Simulation summary

When BaPdGa (C2/m) is calculated with r2SCAN, the states at the Fermi level is 0.52 per eV per atom.
We ran r2SCAN on Y6CoRh (Pmn2_1, #31) and found that its states at the Fermi level is 1.00 per eV per atom.
When InAl (P2_1/m, #11) is calculated with r2SCAN, the states at the Fermi level is 0.40 per eV per atom.
We ran r2SCAN on Ni3PtCu3 (P6_3/m, #176) and found that its states at the Fermi level is 0.83 per eV per atom.
When NiCoMnS3 (P2_1/m, #11) is calculated with r²SCAN+rVV10, the states at the Fermi level is 0.28 per eV per atom.
When Y3S4 (C2/m, #12) is calculated with r2SCAN, the states at the Fermi level is 0.26 per eV per atom.
When BaSrAu10 (Pmmm) is calculated with r2SCAN, the states at the Fermi level is 0.38 per eV per atom.
We ran r2SCAN on AgMnS2 (C2/m, #12) and found that its states at the Fermi level is 0.22 per eV per atom.
When Y4Rh3Au (P4/mmm, #123) is calculated with r2SCAN, the states at the Fermi level is 0.59 per eV per atom.
We ran r2SCAN on PdPt7Cu4 (P-3m1, #164) and found that its states at the Fermi level is 0.92 per eV per atom.
We ran r2SCAN on Fe6Pd12Au (R-3, #148) and found that its states at the Fermi level is 0.61 per eV per atom.
We ran r2SCAN on LaCu9Al4 (I4/mcm) and found that its states at the Fermi level is 0.44 per eV per atom.